Computed values

La3Ni2PtSn3 in P-62m / DFT (r2SCAN) / interband contribution to ε2 at 3 eV: 16 / interband contribution to ε2 at 5 eV: 8.6
Ba2Ir2Ga2B in C2/m / DFT (r2SCAN) / interband contribution to ε2 at 0.5 eV: 24 / interband contribution to ε2 at 0.75 eV: 18 / interband contribution to ε2 at 1 eV: 17 / interband contribution to ε2 at 1.25 eV: 14 / interband contribution to ε2 at 1.5 eV: 11 / interband contribution to ε2 at 2 eV: 13